{"compound": "Si0.625Ge0.375/Si0.9375Ge0.0625 on Si0.9375Ge0.0625(001)", "method": "HSE06 + spin-orbit coupling", "CBM of Si0.9375Ge0.0625 relative to Si0.625Ge0.375 [eV]": -0.116, "VBM of Si0.625Ge0.375 relative to Si0.9375Ge0.0625 [eV]": 0.325, "computed band gap of Si0.625Ge0.375 [eV]": 0.885, "computed band gap of Si0.9375Ge0.0625 [eV]": 1.094}
{"compound": "In0.4375Ga0.5625As/AlAs on In0.25Al0.75As(001)", "method": "HSE06 + spin-orbit coupling", "CBM of AlAs relative to In0.4375Ga0.5625As [eV]": 0.518, "VBM of In0.4375Ga0.5625As relative to AlAs [eV]": 0.563, "computed band gap of In0.4375Ga0.5625As [eV]": 0.743, "computed band gap of AlAs [eV]": 1.82}
{"compound": "interface of GaP with AlP, coherently strained to (001)-oriented Al0.4375Ga0.5625P", "method": "HSE06 + spin-orbit coupling", "CBM of AlP relative to GaP [eV]": -0.577, "VBM of GaP relative to AlP [eV]": 0.614, "computed band gap of GaP [eV]": 2.19, "computed band gap of AlP [eV]": 2.22, "measured": "the interface of AlP with GaP (zincblende): valence band offset 0.55 eV (GaP's edge is the higher)"}
{"compound": "interface of Zn0.25Cd0.75S0.5Se0.5 with CdS, coherently strained to (001)-oriented InP", "method": "HSE06 + spin-orbit coupling", "CBM of CdS relative to Zn0.25Cd0.75S0.5Se0.5 [eV]": -0.086, "VBM of Zn0.25Cd0.75S0.5Se0.5 relative to CdS [eV]": 0.332, "computed band gap of Zn0.25Cd0.75S0.5Se0.5 [eV]": 1.846, "computed band gap of CdS [eV]": 2.092}
{"compound": "β-Al1.25In0.25Ga0.5O3/β-Al0.5Ga1.5O3 on β-Al1.25In0.25Ga0.5O3(001)", "method": "a dielectric-dependent hybrid + spin-orbit coupling", "CBM of β-Al0.5Ga1.5O3 relative to β-Al1.25In0.25Ga0.5O3 [eV]": -0.273, "computed band gap of β-Al1.25In0.25Ga0.5O3 [eV]": 5.997, "computed band gap of β-Al0.5Ga1.5O3 [eV]": 5.545}
{"compound": "interface of In0.125Ga0.875As0.1875Sb0.8125 with In0.5625Al0.4375As0.5625Sb0.4375, coherently strained to (001)-oriented GaSb", "method": "HSE06 + spin-orbit coupling", "CBM of In0.5625Al0.4375As0.5625Sb0.4375 relative to In0.125Ga0.875As0.1875Sb0.8125 [eV]": 0.112, "VBM of In0.125Ga0.875As0.1875Sb0.8125 relative to In0.5625Al0.4375As0.5625Sb0.4375 [eV]": 0.430, "computed band gap of In0.125Ga0.875As0.1875Sb0.8125 [eV]": 0.355, "computed band gap of In0.5625Al0.4375As0.5625Sb0.4375 [eV]": 0.896}
{"compound": "interface of GaAsSb (Sb fraction 0.5625) with GaAsSb (Sb fraction 0.8125), coherently strained to (001)-oriented InP", "method": "HSE06 + spin-orbit coupling", "CBM of GaAs0.1875Sb0.8125 relative to GaAs0.4375Sb0.5625 [eV]": 0.172, "VBM of GaAs0.4375Sb0.5625 relative to GaAs0.1875Sb0.8125 [eV]": -0.235, "computed band gap of GaAs0.4375Sb0.5625 [eV]": 0.693, "computed band gap of GaAs0.1875Sb0.8125 [eV]": 0.630}
{"compound": "interface of MgSSe (Se fraction 0.5) with MgS0.75Se0.0625Te0.1875, coherently strained to (001)-oriented InP", "method": "HSE06 + spin-orbit coupling", "CBM of MgS0.75Se0.0625Te0.1875 relative to MgS0.5Se0.5 [eV]": 0.038, "VBM of MgS0.5Se0.5 relative to MgS0.75Se0.0625Te0.1875 [eV]": -0.539, "computed band gap of MgS0.5Se0.5 [eV]": 3.788, "computed band gap of MgS0.75Se0.0625Te0.1875 [eV]": 3.287}
{"compound": "interface of GaAs with In0.625Al0.375As0.25P0.75, coherently strained to (001)-oriented GaAs", "method": "HSE06 + spin-orbit coupling", "CBM of In0.625Al0.375As0.25P0.75 relative to GaAs [eV]": 0.248, "VBM of GaAs relative to In0.625Al0.375As0.25P0.75 [eV]": 0.419, "computed band gap of GaAs [eV]": 1.304, "computed band gap of In0.625Al0.375As0.25P0.75 [eV]": 1.971}
{"compound": "interface of GaAsP (P fraction 0.375) with InGaP (In fraction 0.6875), coherently strained to (001)-oriented GaAs", "method": "HSE06 + spin-orbit coupling", "CBM of In0.6875Ga0.3125P relative to GaAs0.625P0.375 [eV]": -0.207, "VBM of GaAs0.625P0.375 relative to In0.6875Ga0.3125P [eV]": 0.272, "computed band gap of GaAs0.625P0.375 [eV]": 1.605, "computed band gap of In0.6875Ga0.3125P [eV]": 1.670}
{"compound": "interface of GaAsP (P fraction 0.875) with AlP, coherently strained to (001)-oriented GaP", "method": "HSE06 + spin-orbit coupling", "CBM of AlP relative to GaAs0.125P0.875 [eV]": -0.604, "VBM of GaAs0.125P0.875 relative to AlP [eV]": 0.713, "computed band gap of GaAs0.125P0.875 [eV]": 2.095, "computed band gap of AlP [eV]": 2.204}
{"compound": "Al0.625Ga0.375N/Al0.9375Ga0.0625N on AlN(0001)", "method": "HSE06 + spin-orbit coupling", "CBM of Al0.9375Ga0.0625N relative to Al0.625Ga0.375N [eV]": 0.507, "computed band gap of Al0.625Ga0.375N [eV]": 4.692, "computed band gap of Al0.9375Ga0.0625N [eV]": 5.474}
{"compound": "interface of GaAsSb (Sb fraction 0.6875) with GaAsSb (Sb fraction 0.4375), coherently strained to (001)-oriented InP", "method": "HSE06 + spin-orbit coupling", "CBM of GaAs0.5625Sb0.4375 relative to GaAs0.3125Sb0.6875 [eV]": -0.174, "VBM of GaAs0.3125Sb0.6875 relative to GaAs0.5625Sb0.4375 [eV]": 0.213, "computed band gap of GaAs0.3125Sb0.6875 [eV]": 0.652, "computed band gap of GaAs0.5625Sb0.4375 [eV]": 0.690}
{"compound": "SrSnO3/SrZrO3 on SrZrO3(001)", "method": "a dielectric-dependent hybrid + spin-orbit coupling", "remark": "this method failed a lab check: barrier for electrons", "CBM of SrZrO3 relative to SrSnO3 [eV]": 1.972}
{"compound": "interface of GaAsP (P fraction 0.0625) with AlGaAs (Al fraction 0.125), coherently strained to (001)-oriented GaAs0.9375P0.0625", "method": "HSE06 + spin-orbit coupling", "CBM of Al0.125Ga0.875As relative to GaAs0.9375P0.0625 [eV]": 0.042, "VBM of GaAs0.9375P0.0625 relative to Al0.125Ga0.875As [eV]": 0.028, "computed band gap of GaAs0.9375P0.0625 [eV]": 1.385, "computed band gap of Al0.125Ga0.875As [eV]": 1.455}
{"compound": "interface of SiGe (Ge fraction 0.9375) with SiGe (Ge fraction 0.5), coherently strained to (001)-oriented Ge", "method": "HSE06 + spin-orbit coupling", "CBM of Si0.5Ge0.5 relative to Si0.0625Ge0.9375 [eV]": -0.341, "VBM of Si0.0625Ge0.9375 relative to Si0.5Ge0.5 [eV]": 0.248, "computed band gap of Si0.0625Ge0.9375 [eV]": 0.760, "computed band gap of Si0.5Ge0.5 [eV]": 0.668}
{"compound": "ZnSe/Hg0.0625Zn0.9375S0.5625Te0.4375 on GaAs(001)", "method": "HSE06 + spin-orbit coupling", "CBM of Hg0.0625Zn0.9375S0.5625Te0.4375 relative to ZnSe [eV]": 0.081, "VBM of ZnSe relative to Hg0.0625Zn0.9375S0.5625Te0.4375 [eV]": -0.542, "computed band gap of ZnSe [eV]": 2.318, "computed band gap of Hg0.0625Zn0.9375S0.5625Te0.4375 [eV]": 1.857}
{"compound": "interface of AlGaSb (Al fraction 0.1875) with GaSb, coherently strained to (001)-oriented GaSb", "method": "HSE06 + spin-orbit coupling", "CBM of GaSb relative to Al0.1875Ga0.8125Sb [eV]": -0.127, "VBM of Al0.1875Ga0.8125Sb relative to GaSb [eV]": -0.084, "computed band gap of Al0.1875Ga0.8125Sb [eV]": 0.800, "computed band gap of GaSb [eV]": 0.589}
{"compound": "interface of InGaAs (In fraction 0.1875) with In0.125Al0.6875Ga0.1875As, coherently strained to (001)-oriented Al0.875Ga0.125As", "method": "HSE06 + spin-orbit coupling", "CBM of In0.125Al0.6875Ga0.1875As relative to In0.1875Ga0.8125As [eV]": 0.461, "VBM of In0.1875Ga0.8125As relative to In0.125Al0.6875Ga0.1875As [eV]": 0.403, "computed band gap of In0.1875Ga0.8125As [eV]": 1.03, "computed band gap of In0.125Al0.6875Ga0.1875As [eV]": 1.89}
{"compound": "interface of InAsSb (Sb fraction 0.0625) with InAlSb (In fraction 0.125), coherently strained to (001)-oriented Al0.9375Ga0.0625Sb", "method": "HSE06 + spin-orbit coupling", "CBM of In0.125Al0.875Sb relative to InAs0.9375Sb0.0625 [eV]": 1.460, "VBM of InAs0.9375Sb0.0625 relative to In0.125Al0.875Sb [eV]": -0.170, "computed band gap of InAs0.9375Sb0.0625 [eV]": 0.143, "computed band gap of In0.125Al0.875Sb [eV]": 1.433}
{"compound": "interface of SiGe (Ge fraction 0.78125) with Ge, coherently strained to (001)-oriented Ge0.90625Sn0.09375", "method": "HSE06 + spin-orbit coupling", "CBM of Ge relative to Si0.21875Ge0.78125 [eV]": 0.0460, "VBM of Si0.21875Ge0.78125 relative to Ge [eV]": -0.113, "computed band gap of Si0.21875Ge0.78125 [eV]": 0.573, "computed band gap of Ge [eV]": 0.506}
{"compound": "interface of InAsSb (Sb fraction 0.25) with AlGaSb (Al fraction 0.0625), coherently strained to (001)-oriented InAs", "method": "HSE06 + spin-orbit coupling", "CBM of Al0.0625Ga0.9375Sb relative to InAs0.75Sb0.25 [eV]": 0.875, "VBM of InAs0.75Sb0.25 relative to Al0.0625Ga0.9375Sb [eV]": -0.286, "computed band gap of InAs0.75Sb0.25 [eV]": 0.0625, "computed band gap of Al0.0625Ga0.9375Sb [eV]": 0.652}
{"compound": "In0.3125Ga0.6875As/In0.6875Ga0.3125P on InP(001)", "method": "HSE06 + spin-orbit coupling", "CBM of In0.6875Ga0.3125P relative to In0.3125Ga0.6875As [eV]": 0.361, "VBM of In0.3125Ga0.6875As relative to In0.6875Ga0.3125P [eV]": 0.380, "computed band gap of In0.3125Ga0.6875As [eV]": 0.589, "computed band gap of In0.6875Ga0.3125P [eV]": 1.33}
{"compound": "interface of β-(Al0.75Ga0.25)2O3 with β-(Al0.625Ga0.375)2O3, coherently strained to (001)-oriented β-(Al0.625Ga0.375)2O3", "method": "a dielectric-dependent hybrid + spin-orbit coupling", "CBM of β-(Al0.625Ga0.375)2O3 relative to β-(Al0.75Ga0.25)2O3 [eV]": -0.184, "computed band gap of β-(Al0.75Ga0.25)2O3 [eV]": 6.972, "computed band gap of β-(Al0.625Ga0.375)2O3 [eV]": 6.701}
{"compound": "interface of GaN with InAlN (In fraction 0.1875), coherently strained to (0001)-oriented In0.125Ga0.875N", "method": "HSE06 + spin-orbit coupling", "CBM of In0.1875Al0.8125N relative to GaN [eV]": 0.376, "computed band gap of GaN [eV]": 3.040, "computed band gap of In0.1875Al0.8125N [eV]": 3.666}
{"compound": "interface of CdSSe (Se fraction 0.9375) with HgMgSe (Hg fraction 0.4375), coherently strained to (001)-oriented GaSb", "method": "HSE06 + spin-orbit coupling", "CBM of Hg0.4375Mg0.5625Se relative to CdS0.0625Se0.9375 [eV]": 0.047, "VBM of CdS0.0625Se0.9375 relative to Hg0.4375Mg0.5625Se [eV]": 0.062, "computed band gap of CdS0.0625Se0.9375 [eV]": 1.412, "computed band gap of Hg0.4375Mg0.5625Se [eV]": 1.521}
{"compound": "interface of K0.5Ag0.5TaO3 with BiScO3, coherently strained to (001)-oriented K0.5Ag0.5TaO3", "method": "a dielectric-dependent hybrid + spin-orbit coupling", "remark": "this method failed a lab check: barrier for electrons", "CBM of BiScO3 relative to K0.5Ag0.5TaO3 [eV]": 0.695}
{"compound": "interface of β-(In0.25Ga0.75)2O3 with β-(In0.125Ga0.875)2O3, coherently strained to (001)-oriented β-(In0.125Ga0.875)2O3", "method": "a dielectric-dependent hybrid + spin-orbit coupling", "CBM of β-(In0.125Ga0.875)2O3 relative to β-(In0.25Ga0.75)2O3 [eV]": 0.127, "computed band gap of β-(In0.25Ga0.75)2O3 [eV]": 4.559, "computed band gap of β-(In0.125Ga0.875)2O3 [eV]": 4.739}
{"compound": "K0.5Ag0.5NbO3/BiSc0.75Lu0.25O3 on KNbO3(001)", "method": "a dielectric-dependent hybrid + spin-orbit coupling", "remark": "this method failed a lab check: barrier for electrons", "CBM of BiSc0.75Lu0.25O3 relative to K0.5Ag0.5NbO3 [eV]": 1.130}
{"compound": "Hg0.5Zn0.5S/AlAs on Ge(110)", "method": "HSE06 + spin-orbit coupling", "remark": "this method failed a lab check: barrier for electrons", "CBM of AlAs relative to Hg0.5Zn0.5S [eV]": 1.034}
{"compound": "LaLuO3/BaSnO3 on BaSnO3(001)", "method": "a dielectric-dependent hybrid + spin-orbit coupling", "remark": "this method failed a lab check: barrier for electrons", "CBM of BaSnO3 relative to LaLuO3 [eV]": -4.456}
{"compound": "interface of Al0.625Ga0.375As0.375P0.625 with GaAs, coherently strained to (001)-oriented GaAs", "method": "HSE06 + spin-orbit coupling", "CBM of GaAs relative to Al0.625Ga0.375As0.375P0.625 [eV]": -0.012, "VBM of Al0.625Ga0.375As0.375P0.625 relative to GaAs [eV]": -0.547, "computed band gap of Al0.625Ga0.375As0.375P0.625 [eV]": 1.864, "computed band gap of GaAs [eV]": 1.304}